Computed values

r2SCAN meta-GGA predicts that cubic LaFeO3 (Pm-3m) (remark: another spin order may be lower) has a net magnetic moment of 4.18 μB per formula unit.

r2SCAN meta-GGA gives rhombohedral CuPdBa2 (R3m) a net magnetic moment of 0.00 μB per formula unit.

r2SCAN meta-GGA predicts that Mg5PdCd4Si10P20 (I-4) has a net magnetic moment of 0.00 μB per formula unit.

r2SCAN+U+rVV10 predicts that monoclinic FeIBr5 (C2/c) has a net magnetic moment of 0.00 μB per formula unit.

HSE06 hybrid DFT gives tetragonal FeSrCaBaO6 (I-4) (remark: another spin order may be lower) a net magnetic moment of 4.0 μB per formula unit.

r2SCAN meta-GGA gives monoclinic Ta7Si (P21/m) a net magnetic moment of 0.00 μB per formula unit.

DFT (PBE) gives rhombohedral GaTiO3 (R3c) (remark: another spin order may be lower) a net magnetic moment of 1.00 μB per formula unit.

r2SCAN meta-GGA predicts that orthorhombic Al7Zn3Re20 (Cmmm) has a net magnetic moment of 0.00 μB per formula unit.

r2SCAN+U predicts that monoclinic Ni2Ba3F14 (C2/m) has a net magnetic moment of 0.00 μB per formula unit.

r2SCAN+rVV10 predicts that Mg7Zn8AlOF31 (Cm) has a net magnetic moment of 0.00 μB per formula unit.

PBE+U predicts that tetragonal Ni2Na6O5 (P42/mnm) has a net magnetic moment of 0.00 μB per formula unit.

PBEsol+SOC predicts that tetragonal ZnEu (P4/mmm) has a net magnetic moment of 0.00 μB per formula unit.

DFT (PBE) gives cubic KF3 (Im-3) a net magnetic moment of 2.0 μB per formula unit.

DFT (PBEsol) predicts that tetragonal AuMn3N (P-4m2) has a net magnetic moment of 0.00 μB per formula unit.

DFT (PBE) predicts that monoclinic MoCl3 (C2/m) has a net magnetic moment of 0.00 μB per formula unit.

r2SCAN meta-GGA gives tetragonal Al3Fe4Si (P4/mmm) a net magnetic moment of 0.00 μB per formula unit.

DFT-LDA predicts that tetragonal VTiO4 (I-4m2) has a net magnetic moment of 0.96 μB per formula unit.

r2SCAN+rVV10 gives LaSiTe3 (R-3) a net magnetic moment of 0.00 μB per formula unit.

r2SCAN+U predicts that NbV7F16 (Immm) (remark: the magnetic order is undecided) has a net magnetic moment of 0.00 μB per formula unit.

r2SCAN meta-GGA predicts that rhombohedral VNa6KO6 (R-3m) has a net magnetic moment of 0.00 μB per formula unit.

r2SCAN+rVV10 predicts that CdAlSbTe (Pmn21) has a net magnetic moment of 0.00 μB per formula unit.

r2SCAN meta-GGA predicts that ZrNbZn17 (R3m) has a net magnetic moment of 0.00 μB per formula unit.

PBE+U gives orthorhombic Re2Gd5B2C5 (Cmmm) (remark: another spin order may be lower) a net magnetic moment of 35.45 μB per formula unit.

PBEsol+SOC predicts that cubic FeRuBa2Se6 (Fm-3m) (remark: another spin order may be lower) has a net magnetic moment of 5.48 μB per formula unit.